First-principles data

## Ba1 C2 Co1 O6 in P-1
r2SCAN+U results
mean Bader charge (Ba): 1.70 e
mean Bader charge (Co): 1.52 e
mean Bader charge (C): 2.36 e
mean Bader charge (O): -1.32 e